Computed values

Crystal  Space group  Theory  Remark  Result
PdNiSi  P3m1, #156  r²SCAN  doubtful: it relaxed to a cell whose proportions differ from the given one's by over 8%  volume of the conventional unit cell (Z = 2) 79.04 Å³
CsNbI4Cl2  Cm  HSEsol  -  volume of the conventional unit cell (16 atoms) 699.0 Å³
ZrCd  P4/nmm, #129  r²SCAN  -  cell volume V (4 atoms) 87.24 Å³; volume per atom 21.81 Å³
Cd2Zn4Se3Te3  P3m1  OFR2  -  unit-cell volume (Z = 1) 323.2 Å³
Y2Ni4AlGe3  P-4m2  r²SCAN  -  volume of the conventional unit cell 157.5 Å³; number of formula units Z 1
Zn6InO8  Fm-3m  r²SCAN  -  unit cell volume (60 atoms) 839.0 Å³
AgGa2AsS2  F222, #22  PET-OMat-S (machine-learned potential)  -  conventional cell volume 548.3 Å³; number of formula units Z 4; volume per atom 22.84 Å³
Ag12Al5Ga  P-62m, #189  HSE  -  cell volume 301.9 Å³; number of formula units Z 1